First-principles data

When SrFeO2Cl in C2/m is calculated with r2SCAN+U, the effective mass of holes in the b direction is 17 m_0 and the effective mass of holes in the a direction is 20 m_0.

We ran r2SCAN+rVV10 on monoclinic C8H18N4O3 in C2/c, monoclinic and found that its effective mass of holes in the b direction is 1.5 m_0 and its c-axis hole mass mh,c is 2.4 m_0.

We ran DFT (r2SCAN) on orthorhombic AsKO5Sn in Pna2_1, orthorhombic and found that its c-axis hole mass mh,c is 1.4 m_0 and its effective mass of holes in the b direction is 8.6 m_0.

We ran r2SCAN+rVV10 on monoclinic C7H12O2 in P2_1, monoclinic and found that its effective mass of holes in the a direction is 2.2 m_0 and its effective mass of holes in the b direction is 5.5 m_0.

When AgP10 in P-1 is calculated with r2SCAN+rVV10, the hole mass 19° off the (010) normal is 0.74 m_0, the hole effective mass at 4° from [10−1] is 1.9 m_0 and the hole effective mass at 30° from [110] is 17 m_0.

We ran r2SCAN+rVV10 on triclinic C9H14GdN3O10 in P-1, triclinic and found that its effective mass of holes at 13° to the a-axis is 10 m_0, its hole effective mass at 20 degrees from the direction perpendicular to the ab plane is 16 m_0 and its hole mass 23° off the (010) normal is 31 m_0.

When monoclinic Cl6KMnPb in C2/c, monoclinic is calculated with r2SCAN+U+rVV10, the effective mass of holes at 27° to the a-axis is 3.0 m_0, the effective mass of holes in the b direction is 5.0 m_0 and the hole effective mass along [101] is 5.5 m_0.

When orthorhombic CsS4SiTb in P2_12_12_1, orthorhombic is calculated with r2SCAN+rVV10, the effective mass of holes in the b direction is 0.94 m_0 and the effective mass of holes in the a direction is 3.1 m_0.

When orthorhombic MoNNa3O3 in Pmn2_1, orthorhombic is calculated with DFT (r2SCAN), the c-axis hole mass mh,c is 5.8 m_0, the effective mass of holes in the a direction is 12 m_0 and the effective mass of holes in the b direction is 21 m_0.

We ran r2SCAN+rVV10 on EuInCl3 in Cmcm and found that its effective mass of holes in the a direction is 15 m_0 and its c-axis hole mass mh,c is 21 m_0.

When Na3Sr2RuO6 in C2/m is calculated with DFT (r2SCAN), the effective mass of holes at 12° to the a-axis is 3.2 m_0 and the hole effective mass at 12 degrees from the direction perpendicular to the ab plane is 9.2 m_0.